Simulation summary

According to r2SCAN meta-GGA, the (102) facet of CoSi3P3 (space group P2_1) (treated as non-magnetic) has a surface ionization energy of 5.3 eV.
At the HSE06 hybrid DFT level, the (001) facet of SrAl2S4 (strontium thioaluminate) (space group Fddd) (outermost layer a half layer of Sr, subsurface S, from the bulk band edges) shows a surface ionization energy of 5.2 eV.
At the HSE06 hybrid DFT level, the (110) facet of GdY15O24 (space group C2) (outermost layer Y3O6, subsurface Y, from the bulk band edges) shows a surface ionization energy of 5.8 eV.
At the MS0 level, the (010) facet of CsMgInAs2 (space group C2/m) (8.8-Å-thick slab) shows a surface ionization energy of 3.7 eV.
According to r2SCAN+rVV10, the (001) facet of GeBr2F10 (space group P2_1/c) (outermost layer a half layer of F, subsurface a half layer of F, Br, F, F, a half layer of F, F, Ge, F, a half layer of F and F, from the bulk band edges) has a surface ionization energy of 8.7 eV.
At the r2SCAN meta-GGA level, the (010) facet of low clinoenstatite magnesium metasilicate (outermost layer a half layer of O, subsurface MgO, from the bulk band edges) shows a surface ionization energy of 7.7 eV.
At the MGGAC level, the (010) facet of InTiF5 (space group Imm2) (13.4-Å-thick slab) shows a surface ionization energy of 6.7 eV.
At the HSE06 hybrid DFT level, the (100) surface of Mg2ZnSeS2 (space group Cmc21) (ending in S over Mg, from the bulk band edges) shows a surface ionization energy of 6.8 eV.